Compound; Space group; System; Theory; Remark; Result
LiBiZnO4; Imma; -; r²SCAN; -; calculated smallest direct gap including spin–orbit coupling (SOC) 0.84 eV
FeCo4Pd2Pt3; Pmm2; at 10 GPa; r²SCAN; -; calculated E_gap 0.00 eV
beta-BeO; -; -2% uniaxial strain along [100]; r2SCAN-L; -; CBM effective mass 0.60 m0
BiCuGe2O6; C2/c; -; r2SCAN shifted to the HSE06 gap; -; "refractive index at 589 nm in a direction 32° from the a axis 2.03; refractive index along the b axis at 589 nm 2.13; RI at 589 nm (12° from the c axis) 2.17"
Sr2Au5Al5; Amm2; -; r²SCAN; -; "shear modulus G 37.8 GPa; modulus of elasticity 98.5 GPa; negative ratio of transverse to axial strain 0.30; calculated density 8.70 g/cm³; bulk modulus 82.9 GPa; universal anisotropy factor A_U 0.19"
tetragonal HgCdTe2(100) [zincblende (110)] on top of monoclinic NdPO4(001); -; -; r2SCAN+rVV10; -; "work of separation W_sep 0.546 J m⁻²; shortest interfacial contact distance 2.35 Å; interface dipole potential step ΔV 0.153 eV"
(NH4)2SnCl6; Fm-3m; -; r2SCAN+rVV10; -; "Pugh ratio (K/G) 2.48; longitudinal wave velocity 3.30 km s⁻¹; shear sound velocity 1.69 km s⁻¹; Debye sound velocity v_D 1.89 km s⁻¹; θ_D 229 K; minimum lattice thermal conductivity 0.61 W/(m K)"
Ag4Cl3F; Pmmn; -; HSE06; -; "calculated min. direct gap 3.02 eV; calculated energy gap including spin-orbit interaction 2.22 eV"
Be4CdTe5; I-4m2; +1.6% uniaxial strain along [001]; GFN1-xTB (tight binding); -; cell volume per atom 23.8 Å³/atom
CrPa(PO4)2; C2/m; -; r2SCAN+U; -; formation enthalpy -2.76 eV atom⁻¹
Ca2CoNiIn4; Amm2; -; PBEsol; -; lowest zone-centre optic mode frequency (negative when imaginary) 78.08 cm⁻¹
LaCrO3; Pnma; -; r2SCAN+U and HSE06; -; highest LO frequency of the IR-active modes 718 cm⁻¹
ZnAu2(CN)8·8H2O; P-1; p-type conduction; HSE06 + SOC; The holes are so heavy that they may hop rather than move in bands, which the calculation assumes; "maximum PF/τ at 300 K 1.5 ×10¹⁰ W/(m K² s); maximum PF/τ at 600 K 0.91 ×10¹⁰ W/(m K² s); maximum PF/τ at 900 K 0.67 ×10¹⁰ W/(m K² s)"
LiAuF4; C2/c; holes; r2SCAN + SOC; The holes are so heavy that they may hop rather than move in bands, which the calculation assumes; "Seebeck coefficient at 900 K and a carrier concentration of 1e+18 cm⁻³ 852 μV K⁻¹; Seebeck coefficient at 900 K and a carrier concentration of 1e+19 cm⁻³ 654 μV K⁻¹; Seebeck coefficient at 900 K and a carrier concentration of 1e+20 cm⁻³ 455 μV K⁻¹; Seebeck coefficient at 900 K and a carrier concentration of 1e+21 cm⁻³ 255 μV K⁻¹"
CsGdSe4; P4/nbm; -; r2SCAN+rVV10; -; "electron eff. mass (ab plane) 0.38 m0; m_e* along c 2.9 m0"
AlAs7(100) slab; P2_13; -; r2SCAN+rVV10; perhaps lowered by a distortion; surface energy per unit area 0.34 J m⁻²
YBO2Se; Cmc21; Se on B's site; r2SCAN with HSE06 band edges; -; "number of unpaired spins in charge state +1 0.00; number of unpaired spins in charge state 0 1; number of unpaired spins in charge state -1 0.00; number of unpaired spins in charge state -3 0.00"
Ti4N3; I4/mmm; at 10 GPa; v2-sregTM; -; N(E) within ~0.2 eV of E_F 0.526 states/eV per atom
tin indium germanium silicon oxide glass (Sn0.68In0.15Ge0.12Si0.05O1.925); -; -; r2SCAN+rVV10; a learned potential made the glass; "mass density (ρ) 6.148 g/cm³; modulus of elasticity 107.910 GPa; cation coordination number (mean) 5.657; mean bond length 2.041 Å; ΔE_f -1.792 eV atom⁻¹"
CuSnO2; P4mm; -; PBEsol+DMFT; -; "maximum long-time d-shell magnetic moment in the paramagnetic phase 0.806 Bohr magnetons; largest equal-time local magnetic moment of any d shell 0.923 Bohr magnetons"
amorphous Sn46In24Ge22Al8 oxide; -; -; r2SCAN+rVV10; "a learned potential made the glass; this method failed its lab check; its conductivities tend to be low"; "AF thermal conductivity at 300 K 0.733 W/(m K); coefficient of thermal diffusivity at 300 K 0.306 mm²/s"
HgCd2Te3; Cmc2_1; Mn incorporated on the Cd sublattice (Mn_Cd); r2SCAN+rVV10 with HSE06 band edges; -; number of unpaired spins in charge state 0 5
LaAsTe; Pnma; -; r2SCANh; -; net magnetization 0.00 μ_B/atom
rhombohedral Sb2Se3; -; -; r2SCAN+rVV10; -; "electron effective mass m_n* (density of states) 0.14 m0; effective conduction band density of states (300 K) 1.3e+18 per cm³; ΔE to next CB 0.75 eV; m_h* 0.22 m0; valence-band density-of-states effective mass 0.20 m0; effective DOS N_v (T = 300 K) 2.3e+18 per cm³"
Rb2NaCeF6; I4/m; -; r2SCAN+U; -; site-projected magnetic moment of Ce 0.93 Bohr magnetons
Pd3VSe4; P-43m; -; HSE06; -; "largest unsigned sphere-projected magnetic moment among vanadium sites 0.45 Bohr magnetons; largest unsigned sphere-projected magnetic moment among palladium sites 0.26 Bohr magnetons"
Mn2SnS4; Cmmm; +1.5% shear strain between [010] and [100]; HSE06; -; net magnetization 0.00 μ_B/atom
LaMg6Zn2; P4/mmm; -; r²SCAN; -; cell volume per atom 22.6 Å³/atom
C8H16N2S4; P2_1/c; -; r2SCAN+rVV10 shifted to the HSE06 gap; -; "refractive index along the b axis at 589 nm 1.78; principal refractive index at 589 nm (axis close to the bc-plane normal) 1.89; RI at 589 nm (4° from the c axis) 2.01"
ScTaRu2(100) slab; P4/mmm; a half-occupied layer of Ru termination above ScTa; r²SCAN; -; vacuum work function 3.26 eV
Nb2PtSe2S4; C2/m; at 300 K; r2SCAN+rVV10; -; "cubic anharmonicity of the forces at classical thermal amplitudes as a percentage of the harmonic term 15; percentage of the inverse lifetime of heat-carrying phonons due to four-phonon collisions 9; coherences' conductivity κ_C as a percentage of total lattice thermal conductivity 1"
Al2(HPO3)3; P6_3/m; -; r²SCAN; -; "principal EFG component V_zz at the Al site 0.24 ×10²¹ V/m²; (V_xx − V_yy)/V_zz at the Al site 0.00; size of the Al NMR quadrupolar coupling C_Q 0.838 MHz; highest Al NQR frequency 0.251 MHz; principal EFG component V_zz at the H site 1.79 ×10²¹ V/m²; (V_xx − V_yy)/V_zz at the H site 0.00"